Compound & Space group & System & Theory & Result \\
\hline
rhombohedral MgZrN$_{2}$ & R$\bar{3}$m & - & PBEsol & lowest zone-center optical phonon frequency (negative if imaginary) 169.3 cm-1; average κ$_{L}$ at room temperature 17.57 W/m·K; lattice thermal conductivity perpendicular to the c axis at room temperature 20.34 W/m·K; c-axis κ$_{lat}$ at room temperature 12.03 W/m·K; isotopically pure lattice thermal conductivity κ$_{pure}$ at room temperature, averaged over x, y and z 18.27 W/m·K \\
rhombohedral ordered Sc$_{0.5}$In$_{0.25}$Al$_{0.25}$N & R$\bar{3}$m & -1.5% biaxial strain in the (0001) plane & r2SCAN & lowest zone-center optical phonon frequency (negative if imaginary) 124.5 cm-1; average κ$_{L}$ at room temperature 12.37 W/m·K; lattice thermal conductivity perpendicular to the c axis at room temperature 14.71 W/m·K; c-axis κ$_{lat}$ at room temperature 7.680 W/m·K; isotopically pure lattice thermal conductivity κ$_{pure}$ at room temperature, averaged over x, y and z 12.38 W/m·K \\
SnCSi & P3m1 & - & HSE06 & lowest zone-center optical phonon frequency (negative if imaginary) 55.75 cm-1 \\
orthorhombic ordered Al$_{0.5}$In$_{0.5}$P$_{0.25}$As$_{0.25}$Sb$_{0.5}$ & Fmm2 & -1% uniaxial strain along [100] & PET-OMat-S (machine-learned potential) & lowest zone-center optical phonon frequency (negative if imaginary) 53.01 cm-1 \\
CdI2-type NiO$_{2}$ & - & +3.6% shear strain between [1-100] and [0001] & HSE06+D3 & lowest zone-center optical phonon frequency (negative if imaginary) 574.5 cm-1 \\
trigonal KIrO$_{2}$ & P$\bar{3}$m1 & - & SevenNet-0 (machine-learned potential) & lowest zone-center optical phonon frequency (negative if imaginary) 52.48 cm-1 \\
layered hexagonal MgMoN$_{2}$ & - & +1% uniaxial strain along [0001] & r2SCAN & lowest zone-center optical phonon frequency (negative if imaginary) 120.5 cm-1; average κ$_{L}$ at room temperature 51.74 W/m·K; lattice thermal conductivity perpendicular to the c axis at room temperature 63.55 W/m·K; c-axis κ$_{lat}$ at room temperature 28.12 W/m·K; isotopically pure lattice thermal conductivity κ$_{pure}$ at room temperature, averaged over x, y and z 62.60 W/m·K \\
orthorhombic WRuAl$_{2}$ & Ama2 & - & PBEsol & lowest zone-center optical phonon frequency (negative if imaginary) 77.26 cm-1; electron-phonon coupling constant λ 0.656; conduction-electron mean free path at room temperature 1.961 nm \\
Sc5Nb2O12 & C2/m & -1.5% biaxial strain in the (100) plane, other dimensions held & r2SCAN & lowest zone-center optical phonon frequency (negative if imaginary) 96.82 cm-1 \\
tetragonal Nb$_{3}$Sc$_{2}$Zn & P4/mmm & on the lattice of Zr3Sc2Zn & r2SCAN & lowest zone-center optical phonon frequency (negative if imaginary) 81.57 cm-1 \\
trigonal CdZn$_{2}$Se$_{3}$ & P3m1 & at 1.5 GPa & PBEsol & lowest zone-center optical phonon frequency (negative if imaginary) 34.07 cm-1 \\
cubic CoPdSi & F$\bar{4}$3m & - & PBEsol & lowest zone-center optical phonon frequency (negative if imaginary) 244.1 cm-1; electron-phonon coupling constant λ 0.141; conduction-electron mean free path at room temperature 17.73 nm \\
TaIr & P4/mmm & - & PET-OMAD-S (machine-learned potential) & lowest zone-center optical phonon frequency (negative if imaginary) 132.1 cm-1 \\
InGa5P4As2 & P1 & - & r2SCAN & lowest zone-center optical phonon frequency (negative if imaginary) 68.98 cm-1 \\
monoclinic Sc$_{2}$Se$_{3}$ & C2/m & - & r2SCAN & lowest zone-center optical phonon frequency (negative if imaginary) 97.49 cm-1; average κ$_{L}$ at room temperature 4.374 W/m·K; isotopically pure lattice thermal conductivity κ$_{pure}$ at room temperature, averaged over x, y and z 4.445 W/m·K \\
orthorhombic Si$_{2}$CN$_{4}$ & Aea2 & +0.5% biaxial strain in the (001) plane & r2SCAN+D4 & lowest zone-center optical phonon frequency (negative if imaginary) 105.2 cm-1; direction-averaged optical dielectric constant 3.350; mean long-wavelength refractive index 1.830 \\
ZrNbSn2Sb2 & P4mm & on the lattice of ZrNbGe2Sb2 & HSE06 & lowest zone-center optical phonon frequency (negative if imaginary) 100.5 cm-1 \\
Nb2Pt & I4/mcm & at 12 GPa & PBEsol & lowest zone-center optical phonon frequency (negative if imaginary) 88.45 cm-1 \\
rhombohedral CsRbHCl & R3m & +1.6% biaxial strain in the (0001) plane, other dimensions held & LC-ωPBE & lowest zone-center optical phonon frequency (negative if imaginary) 46.40 cm-1 \\
KAuH2 & R-3m & - & PBEsol & lowest zone-center optical phonon frequency (negative if imaginary) 87.74 cm-1; direction-averaged optical dielectric constant 3.278; mean long-wavelength refractive index 1.810; linear birefringence (e-ray index minus o-ray index) 0.045 \\
trigonal SiGe$_{4}$C & P3m1 & at 6 GPa & GFN1-xTB (tight binding) & lowest zone-center optical phonon frequency (negative if imaginary) 35.26 cm-1 \\
CsKBr2 & R-3m & at 2 GPa & PET-MAD-S 1.6 (machine-learned potential) & lowest zone-center optical phonon frequency (negative if imaginary) 74.00 cm-1 \\
2H-TaS2 & P63/mmc & -3% biaxial strain in the (0001) plane & rev-vdW-DF2 & lowest zone-center optical phonon frequency (negative if imaginary) 30.47 cm-1 \\
rhombohedral ordered Ga$_{0.75}$Al$_{0.25}$N & R3m & - & r2SCAN+D3(BJ)-ATM & lowest zone-center optical phonon frequency (negative if imaginary) 107.7 cm-1; direction-averaged optical dielectric constant 5.104; mean long-wavelength refractive index 2.259; linear birefringence (e-ray index minus o-ray index) -0.005 \\
LaCoP & I41md & -1.6% biaxial strain in the (001) plane & HSE06 & lowest zone-center optical phonon frequency (negative if imaginary) 87.63 cm-1 \\
tetragonal MgZnCuInS$_{4}$ & I$\bar{4}$ & +6.75% shear strain between [001] and [110] & r2SCAN & lowest zone-center optical phonon frequency (negative if imaginary) 84.33 cm-1 \\
cubic ordered Hf$_{0.5}$Zr$_{0.5}$Re$_{2}$ & F$\bar{4}$3m & - & HSE06 & lowest zone-center optical phonon frequency (negative if imaginary) 117.8 cm-1 \\
tetragonal CaGeN & P4/nmm & - & MACE-MPA-0 (machine-learned potential) & lowest zone-center optical phonon frequency (negative if imaginary) 109.7 cm-1 \\
hexagonal NaCaLuH$_{6}$ & P$\bar{6}$ & - & Hartree-Fock & lowest zone-center optical phonon frequency (negative if imaginary) -26.80 cm-1 \\
rhombohedral CuHfNS & R$\bar{3}$m & - & PET-OMat-S (machine-learned potential) & lowest zone-center optical phonon frequency (negative if imaginary) 71.80 cm-1 \\
tetragonal Ag$_{5}$Cu & P4/mmm & - & r2SCAN & lowest zone-center optical phonon frequency (negative if imaginary) 56.01 cm-1 \\
Mg2SnO4 & Pbam & - & PBEsol & lowest zone-center optical phonon frequency (negative if imaginary) 110.0 cm-1; average κ$_{L}$ at room temperature 9.483 W/m·K; isotopically pure lattice thermal conductivity κ$_{pure}$ at room temperature, averaged over x, y and z 9.650 W/m·K \\